Crystal; Space group; Case; Method; Remark; Result
tetragonal Mg2Ti3Ag; No. 123; -; PBEsol; doubtful: it relaxed to a cell whose proportions differ from the given one's by over 8%; formation energy 0.23 eV atom⁻¹
orthorhombic TaRuP; No. 62; -; r²SCAN; -; "average net Bader charge per Ta atom 1.41 e; average net Bader charge per Ru atom -0.45 e; average net Bader charge per P atom -0.96 e"
Ti2WGa; P4/mmm; -; r²SCAN; -; "average net Bader charge per Ti atom 1.18 e; average net Bader charge per W atom -1.31 e; average net Bader charge per Ga atom -1.05 e"
CrHfSe4; P2/m; -; r2SCAN+rVV10; -; "resistivity–mean free path product along the worst axis 42.7 ×10⁻¹⁶ Ω m²; current spin polarization 17 %"
Hf4InGaN2; P-6m2; (11-20) surface, 8.0 Å film; MS-B86bl; -; calculated bandgap energy 0.00 eV
monoclinic Mo3Ir; No. 10; -; r²SCAN; -; formation energy 0.04 eV atom⁻¹
IrNb3(PO4)6; R3; -; r²SCAN; -; "mean Ir Bader volume 13.3 Å^3; mean Nb Bader volume 8.8 Å^3; mean P Bader volume 2.8 Å^3; mean O Bader volume 16.1 Å^3"
beta-GaS; -; temperature: 300 K; r2SCAN+rVV10; -; "50% quantile of the κ_L-weighted phonon frequency distribution 70 1/cm; 90% quantile of the κ_L-weighted phonon frequency distribution 130 1/cm"
monoclinic PdGa2F8; No. 12; under 2 GPa pressure; HSE06; -; calculated bandgap energy 2.78 eV
orthorhombic Sc2ZrRh3Si3; No. 38; -; r²SCAN; -; "ε_1 at 633 nm 5.1; imaginary part of the dielectric constant at a wavelength of 633 nm 16"
tetragonal YZrBi; No. 139; -; r2SCAN+rVV10; -; largest on-site spin moment (sphere-integrated) 0.34 Bohr magnetons
orthorhombic Rb2KAlAs2; No. 72; -; r2SCAN + SOC; -; band gap E_g including spin-orbit coupling (r2SCAN) 1.06 eV
orthorhombic Ag3Sn(100) covered by cubic Fe3O4(111); -; -; r2SCAN+rVV10; -; "separation work 1.34 J/m2; shortest interatomic distance across the interface 2.70 angstrom; work function of Fe3O4 minus that of Ag3Sn -0.95 eV"
orthorhombic Cs2Rb2MgCd3P4; No. 42; -; PBEsol; -; "hole effective mass m_h* harmonically averaged over directions 0.528 m₀; G_VRH 16.28 GPa; aggregate Young's modulus Y (VRH) 39.66 GPa; Γ-point frequency of the computational cell's topmost phonon branch 278.7 1/cm; mixing enthalpy with respect to P4mm CsRbMg2P2 and P4mm CsRbCd2P2 -5.475 meV/atom; polycrystalline Poisson's ratio ν (Hill average) 0.218"
KSbI4; C2/m; -; r²SCAN; -; hole effective mass m_h* harmonically averaged over directions 0.641 m₀
monoclinic Au3Sn2Bi2; No. 12; -; r2SCAN+rVV10; -; resistivity–mean free path product along the worst axis 24.2 ×10⁻¹⁶ Ω m²
cubic Fe12CoGe3; No. 221; -; r2SCAN + SOC; -; spin part of the magnetisation 2.00 T
orthorhombic ReNbB2; No. 38; -; PET-OMat-S (machine-learned potential); -; lowest Γ-point phonon frequency excluding acoustic modes (imaginary reported as negative) 171.4 1/cm
orthorhombic ZnSiN2; -; point defect Zn_Si; HSE06; -; emission linewidth at 300 K for electron capture by the -1 charge state 0.51 eV
monoclinic Sr2Hf3O8; No. 12; point defect Ni_i; the study of a defect (r2SCAN, against HSE06's band edges); -; "defect formation energy for a midgap Fermi level, minimized over the allowed atomic chemical potentials 1.49 eV; interstitial E_f at E_F = E_g/2 (elemental chemical potential) 1.49 eV"
orthorhombic La3BO3N2; No. 62; point defect C_N, 4c (0.24, 0.25, 0.3); HSE06; -; "(3+/2+) thermodynamic transition level above the valence band edge 0.00 eV; (3+/2+) thermodynamic transition level below the conduction band edge 2.15 eV; (2+/+) thermodynamic transition level above the valence band edge 0.76 eV; (2+/+) thermodynamic transition level below the conduction band edge 1.39 eV; (+/0) thermodynamic transition level above the valence band edge 1.07 eV; (+/0) thermodynamic transition level below the conduction band edge 1.08 eV"
trigonal AgMgAlF6; No. 163; (10-12)-oriented surface, terminated by 3 F, with F beneath, from the bulk band edges; r²SCAN; -; surface EA 3.48 eV
trigonal NiSe2; No. 164; -; LDA; -; "DOS within ~0.4 eV of E_F 0.474 states/eV per atom; Γ-point frequency of the computational cell's topmost phonon branch 275.1 1/cm"
monoclinic CaNiF5; No. 14; -; r2SCAN+U; -; splitting between the top valence band and the next same-spin band 0.00 eV
MgFePd6; P4/mmm; -1% biaxial strain in the (001) plane; r²SCAN; -; net spin moment 0.58 μB per atom
cubic GdVF6; No. 225; -; r2SCAN+U; -; "distance to the convex hull 71 meV/atom; density ρ 3.72 g cm⁻³"
NiIn2Te4; I-4; neutral In vacancy (site 2 of 2), 35-atom cell; r²SCAN; -; DOS within ~0.4 eV of E_F 0.715 states/eV per atom
La2Ru4ZnSi3; P-4m2; -; PET-OMat-S (machine-learned potential); -; lowest Γ-point phonon frequency excluding acoustic modes (imaginary reported as negative) 28.58 1/cm
AlN glass; -; point defect Mg_Al, averaged over sites; r²SCAN; "the same calculation in HSE06 failed its lab check in oxides; a learned potential made the glass"; (0/-) thermodynamic transition level above the valence band edge 0.38 eV
cubic Rb2LiYCl6; No. 225; -; r2SCAN+rVV10; -; calculated bandgap energy 5.44 eV
monoclinic Hf2Zr4Ti; No. 12; -; r²SCAN; -; "5d orbital population per Hf atom (occupied states) 3.0; centre of gravity of the occupied Hf 5d states with respect to the Fermi energy -1.48 eV; 4d orbital population per Zr atom (occupied states) 3.2; centre of gravity of the occupied Zr 4d states with respect to the Fermi energy -1.41 eV; 3d orbital population per Ti atom (occupied states) 2.8; centre of gravity of the occupied Ti 3d states with respect to the Fermi energy -1.11 eV"
trigonal Sr2Ag6Sn; No. 164; -; r²SCAN; -; formation energy -0.25 eV atom⁻¹